Calculated properties

r²SCAN+rVV10 run on Fm-3m PaN(100) on Fm-3m ZrC(100) finished: work of separation = 3.93 J/m2, shortest interatomic distance across the interface = 2.43 angstrom, Φ(film) − Φ(substrate) = -0.879 eV
r²SCAN+rVV10 run on CoAl(110) with an IrO2(100) overlayer, coincidence cell 2 finished: work of separation = 3.56 J/m2, shortest interatomic distance across the interface = 1.78 angstrom, Φ(film) − Φ(substrate) = 1.29 eV
r²SCAN+rVV10 run on Fm-3m Ag(110) on R-3m SrCN2(01-12) (remark: this method failed a lab check: work of separation) finished: work of separation = 0.803 J/m2
r²SCAN+rVV10 run on PbS(100) with a LiO(10-10) overlayer finished: work of separation = 0.30 J/m2, shortest interatomic distance across the interface = 2.51 angstrom, interfacial dipole shift = -0.38 eV
r²SCAN+rVV10 run on YPtSb(110) with a SnTe(110) overlayer finished: work of separation = 1.55 J/m2, shortest interatomic distance across the interface = 2.79 angstrom, interfacial dipole shift = 0.541 eV
r²SCAN+rVV10 run on CuGaSe2(110) with a Sr2Nb2O7(010) overlayer finished: work of separation = 0.797 J/m2, shortest interatomic distance across the interface = 1.95 angstrom, interfacial dipole shift = -1.17 eV
r²SCAN+rVV10 run on SrTe(100) with a V2C(111) overlayer (remark: this method failed a lab check: work of separation) finished: work of separation = 1.25 J/m2
r²SCAN+rVV10 run on Fm-3m Co(100) on I41/amd YSi2(001) finished: work of separation = 3.35 J/m2, shortest interatomic distance across the interface = 2.19 angstrom, Φ(film) − Φ(substrate) = -0.0599 eV
r²SCAN+rVV10 run on Fm-3m MgO(100) on P42/mnm MgF2(100) finished: work of separation = 1.04 J/m2, shortest interatomic distance across the interface = 1.96 angstrom, interfacial dipole shift = -0.682 eV
r²SCAN+rVV10 run on Pm-3m LuPd(110) on Pm-3m ScPt(110) finished: work of separation = 2.97 J/m2, shortest interatomic distance across the interface = 2.88 angstrom, Φ(film) − Φ(substrate) = -0.0988 eV
r²SCAN+rVV10 run on F-43m BeS(111)B on C2/c Y2SiO5(10-1) finished: work of separation = 1.73 J/m2, shortest interatomic distance across the interface = 1.54 angstrom, interfacial dipole shift = 2.72 eV
r²SCAN+rVV10 run on Cu(111) with an YPd3(111) overlayer, coincidence cell 2 finished: work of separation = 3.14 J/m2, shortest interatomic distance across the interface = 2.44 angstrom, Φ(film) − Φ(substrate) = -0.785 eV
r²SCAN+rVV10 run on P63/mmc MoTe2(0001) on Pnma BaI2(001) finished: work of separation = 0.250 J/m2, shortest interatomic distance across the interface = 3.70 angstrom, interfacial dipole shift = -0.193 eV
r²SCAN+rVV10 run on Cmc21 Si2N2O(110) on Ia-3 In2O3(100) finished: work of separation = 1.96 J/m2, shortest interatomic distance across the interface = 1.61 angstrom, interfacial dipole shift = 0.77 eV
r²SCAN+rVV10 run on CaIr2P2(0001) with a Si(111) overlayer finished: work of separation = 2.89 J/m2, shortest interatomic distance across the interface = 2.28 angstrom
r²SCAN+rVV10 run on C2/m Sc2Si2O7(010) on P63/mmc MoTe2(0001) finished: work of separation = 0.437 J/m2, shortest interatomic distance across the interface = 3.04 angstrom, interfacial dipole shift = 0.0680 eV
r²SCAN+rVV10 run on ZnTiO3(10-14) with a Nb3Au(110) overlayer (remark: this method failed a lab check: work of separation) finished: work of separation = 3.10 J/m2
r²SCAN+rVV10 run on InSe(0001) [P-6m2] with a Rh(111) overlayer (remark: this method failed a lab check: work of separation) finished: work of separation = 1.15 J/m2
r²SCAN+rVV10 run on cubic GeTe(100) with a Sc2O3(100) overlayer finished: work of separation = 0.95 J/m2, shortest interatomic distance across the interface = 1.84 angstrom, interfacial dipole shift = -0.43 eV
r²SCAN+rVV10 run on Nb2C(100) with a Sb(01-15) overlayer finished: work of separation = 2.38 J/m2, shortest interatomic distance across the interface = 2.26 angstrom, Φ(film) − Φ(substrate) = 0.682 eV
r²SCAN+rVV10 run on Ca3AsN(100) with a ZrC(100) overlayer (remark: this method failed a lab check: work of separation) finished: work of separation = 0.84 J/m2
r²SCAN+rVV10 run on Fm-3m LiBr(110) on P63mc AlN(11-20) finished: work of separation = 0.860 J/m2, shortest interatomic distance across the interface = 1.91 angstrom, interfacial dipole shift = -0.360 eV
r²SCAN+rVV10 run on Pmn21 Cu2MgSiS4(110) on Pnnm RuSb2(010) finished: work of separation = 0.44 J/m2, shortest interatomic distance across the interface = 2.59 angstrom, interfacial dipole shift = -0.41 eV
r²SCAN+rVV10 run on La2GeI2(0001) with a Ga2AsP(100) [zincblende (110)] overlayer finished: work of separation = 0.22 J/m2, shortest interatomic distance across the interface = 3.66 angstrom, interfacial dipole shift = 0.25 eV
r²SCAN+rVV10 run on LaPd3(100) with an Au(100) overlayer, coincidence cell 3 finished: work of separation = 3.52 J/m2, shortest interatomic distance across the interface = 2.80 angstrom, Φ(film) − Φ(substrate) = 0.389 eV
r²SCAN+rVV10 run on SrSb2O6(10-11) with a Mo(110) overlayer (remark: this method failed a lab check: work of separation) finished: work of separation = 2.56 J/m2
r²SCAN+rVV10 run on Ca3PN(110) with a HfN(100) overlayer (remark: this method failed a lab check: work of separation) finished: work of separation = 0.902 J/m2
r²SCAN+rVV10 run on LuTaO4(010) with a tetragonal GeO2(100) overlayer finished: work of separation = 0.25 J/m2, shortest interatomic distance across the interface = 2.58 angstrom, interfacial dipole shift = -0.03 eV
r²SCAN+rVV10 run on BaAl2O4(0001) with an Al5C3N(0001) overlayer finished: work of separation = 1.64 J/m2, shortest interatomic distance across the interface = 1.86 angstrom, interfacial dipole shift = 0.997 eV
r²SCAN+rVV10 run on YH2(111) with a tetragonal MoO2(101) overlayer finished: work of separation = 2.23 J/m2, shortest interatomic distance across the interface = 1.83 angstrom
r²SCAN+rVV10 run on P6/mmm AlB2(10-11) on P63mc MoN(10-11) finished: work of separation = 2.77 J/m2, shortest interatomic distance across the interface = 1.53 angstrom, Φ(film) − Φ(substrate) = 0.555 eV
r²SCAN+rVV10 run on AlGaAs2(112) [zincblende (110)] with a RbF(100) overlayer, coincidence cell 3 finished: work of separation = 0.173 J/m2, shortest interatomic distance across the interface = 3.46 angstrom, interfacial dipole shift = -0.260 eV